Computed values

We ran DFT (r2SCAN) on orthorhombic VNi6Rh (Amm2) and found that its total spin moment is 2.31 μB/formula unit. We ran rSCAN on tetragonal MgZnNi4O8 (I-4) (remark: another spin order may be lower) and found that its magnetic moment is 4.00 μB per formula unit.